Simulation summary

HSE06 gives interstitial Cu in amorphous LaAlO3 (mean over sites) (remark: this method failed its lab check; a learned potential made the glass) an effective correlation energy U (charge +2) of 1.48 eV, an effective correlation energy U (charge +1) of 2.61 eV and an effective correlation energy U (charge 0) of -0.50 eV.
HSE06 gives the As_O defect in amorphous silicon-nitrogen-oxygen (40 at.% Si, 40 at.% N and 20 at.% O) (mean over sites) (remark: this method failed its lab check in oxides; a learned potential made the glass) an effective correlation energy U (charge 0) of 0.69 eV.
HSE06 predicts that the Cl_N defect in amorphous aluminum-nitrogen (50 at.% Al and 50 at.% N) (mean over sites) (remark: this method failed its lab check in oxides; a learned potential made the glass; only 1 of 6 sites gave a value) has an effective correlation energy U (charge +1) of -0.49 eV.
HSE06 predicts that As on Al's site in amorphous Al2O3 (mean over sites) (remark: this method failed its lab check; a learned potential made the glass) has an effective correlation energy U (charge +1) of -0.72 eV and an effective correlation energy U (charge 0) of 2.80 eV.
HSE06 gives P on O's site in amorphous HfAl2O5 (mean over sites) (remark: this method failed its lab check; a learned potential made the glass) an effective correlation energy U (charge 0) of -0.51 eV.
HSE06 predicts that the W_La defect in amorphous lanthanum-oxygen (40 at.% La and 60 at.% O) (mean over sites) (remark: this method failed its lab check; a learned potential made the glass) has an effective correlation energy U (charge +2) of 0.12 eV, an effective correlation energy U (charge +1) of 0.50 eV and an effective correlation energy U (charge 0) of 0.29 eV.
HSE06 gives the Ir_Ga defect in amorphous indium-gallium-zinc-oxygen (14.3 at.% In, 14.3 at.% Ga, 14.3 at.% Zn and 57.1 at.% O) (mean over sites) (remark: this method failed its lab check; a learned potential made the glass) an effective correlation energy U (charge +1) of 0.93 eV, an effective correlation energy U (charge 0) of 1.20 eV and an effective correlation energy U (charge -1) of -0.06 eV.
HSE06 predicts that the Re_Ti defect in amorphous titanium-oxygen (33.3 at.% Ti and 66.7 at.% O) (mean over sites) (remark: this method failed its lab check; a learned potential made the glass) has an effective correlation energy U (charge +2) of 0.57 eV and an effective correlation energy U (charge +1) of 0.38 eV.